Calculated properties

1. amorphous Si60C40 at 2.468 g/cm³: r²SCAN+rVV10 (remark: a learned potential made the glass) E-modulus 176.752 GPa, average bond length d_avg 2.017 Å, formation energy E_f 0.265 eV atom⁻¹, pressure -7.612 GPa